Simulation summary

When ZrTi5O6 [P-62m] is calculated with rSCAN (remark: doubtful: it includes the strain energy of another functional's geometry), the TiO–ZrO mixing energy (P-62m endmembers as reference) is 26.48 meV/atom.